DFT results

When monoclinic V4W4Mo3(311) (#12) (V4W4Mo3 termination above V4W4Mo3) is calculated with DFT (r2SCAN), the surface energy is 3.18 J/m^2.

We ran HSEsol on the (110) surface of LiCdBO3 (P-1) (4.4 Å film) (remark: doubtful: it includes the strain energy of another functional's geometry) and found that its surface energy is 0.81 J/m^2.

When the (001) surface of Pt6NiZn2 (Fmmm) (11.7 Å film) is calculated with DFT (r2SCAN), the surface energy is 1.93 J/m^2.

We ran r2SCAN+rVV10 on the (116) surface of AgIn2AsS2 (I-4m2) (ending in AgIn2AsS2 over AgIn2AsS2) and found that its surface energy is 0.57 J/m^2.

When beta-CuSCN(10-11) (#160) is calculated with DFT (r2SCAN) (remark: may be polar), the surface energy is 0.29 J/m^2.

We ran DFT (r2SCAN) on monoclinic CdP4(11-1) (#14) and found that its surface energy is 0.64 J/m^2.

When monoclinic Sc5S2(311) (#15) is calculated with r2SCAN+rVV10, the surface energy is 1.33 J/m^2.

When rhombohedral Pb2PoTe(10-11) (#166) is calculated with r2SCAN+rVV10, the surface energy is 0.45 J/m^2.

We ran DFT (r2SCAN) on hexagonal ZrRhGa(10-10) (#189) (18.7 Å slab) and found that its surface energy is 2.09 J/m^2.

We ran DFT (r2SCAN) on triclinic RuP3(001) (#2) (10.9 Å slab) and found that its surface energy is 1.88 J/m^2.

We ran DFT-PBEsol on the (131) surface of Sc3AsTe2 (C2/m) and found that its surface energy is 0.54 J/m^2.

When orthorhombic RbTaTeO6(110) (#74) is calculated with DFT (r2SCAN), the surface energy is 1.23 J/m^2.

We ran DFT (r2SCAN) on monoclinic CaLa2PtO6(010) (#14) (O termination above O and La) and found that its surface energy is 1.37 J/m^2.

When tetragonal ScCdIn2(101) (#123) is calculated with r2SCAN+rVV10, the surface energy is 1.22 J/m^2.

We ran r2SCAN+rVV10 on monoclinic K3GeTe3(111) (#15) and found that its surface energy is 0.34 J/m^2.

When the (112) surface of Sr3TiO5 (I4/mcm) (ending in half a plane of Sr4O2 over 2 O) is calculated with DFT (r2SCAN), the surface energy is 0.90 J/m^2.